DFT results

Crystal, Symmetry, Functional, Electric field gradient Vzz at the Br site [10²¹ V/m²], Asymmetry parameter of the electric field gradient at the bromine site, ⁷⁹Br NQR frequency [MHz], ⁷⁹Br nuclear quadrupole coupling constant [MHz]
cubic potassium hexabromopalladate(IV), -, DFT-r2SCAN, 54.81, 0.00, 204.6, 409.1
Y3O4Br, Cmcm, r²SCAN+rVV10, -8.12, 0.63, 32.3, 60.60